Simulation summary

Within DFT-PBE, Br3 Cs1 Sr1 (Pnma) is found to have a total moment μ_tot of 0.00 μB per formula unit.
Hf3 S8 V1 (P-3m1) was studied in LDA+U (remark: another spin order may be lower), where its magnetic moment equals 1.28 μB per formula unit.